First-principles data

SnSrTeSe in Pmm2
functional: r2SCAN+rVV10
spontaneous polarisation: 27.0 μC/cm²
switching barrier upper bound: 29.5 meV/atom
polar well depth upper bound: 29.5 meV/atom
ideal switching field upper bound: 9.1 MV/cm
non-polar reference's energy above the crystal: 29.5 meV/atom

Ca2MgP2 in Cmc21
functional: r²SCAN
spontaneous polarisation: 13.1 μC/cm²
switching barrier upper bound: 88.0 meV/atom
polar well depth upper bound: 88.0 meV/atom
ideal switching field upper bound: 80.7 MV/cm
non-polar reference's energy above the crystal: 88.0 meV/atom